triclinic CuC12N4H8Br2 (P-1, no. 2)
functional: r2SCAN+rVV10
total magnetic moment per formula unit: 1.00 μB

orthorhombic MoTiS5 (Pmn21, no. 31)
functional: rev-vdW-DF2
total magnetic moment per formula unit: 0.00 μB

orthorhombic TcTiAs2 (Pmc21, no. 26)
functional: r²SCAN
total magnetic moment per formula unit: 0.00 μB

cubic Rb8O3 (Pm-3m, no. 221)
functional: r2SCAN+rVV10
total magnetic moment per formula unit: 0.00 μB

tetragonal Al4MgSb5 (I-4, no. 82)
functional: r2SCAN+rVV10
total magnetic moment per formula unit: 0.00 μB

tetragonal Sn4RuMn (I422, no. 97)
functional: WC
remark: other calculations of this phase find no net moment
total magnetic moment per formula unit: 2.91 μB

A15 Nb3Al (Pm-3n)
functional: r2SCAN0
total magnetic moment per formula unit: 2.1 μB

monoclinic VAgOF4 (P21/c, no. 14)
functional: optB88-vdW
total magnetic moment per formula unit: 0.00 μB

gamma′-AlNi3
functional: HSE06+D3
total magnetic moment per formula unit: 1.23 μB

In3GaS4 (R3m)
functional: r2SCAN+rVV10
total magnetic moment per formula unit: 0.00 μB

rhombohedral Co2CuO4H (R-3m, no. 166)
functional: r2SCAN+rVV10
total magnetic moment per formula unit: 0.00 μB

monoclinic MnCO3 (P2/c, no. 13)
functional: r²SCAN
remark: not the ground state
total magnetic moment per formula unit: 5.0 μB